1. glaserite-type K3LuO8V2: GW (G0W0@r2SCAN) computed band gap 6.00 eV